According to r2SCAN+U, Rb3Li2Mn3O8 [P2] has a net magnetic moment of 0.00 μB per formula unit.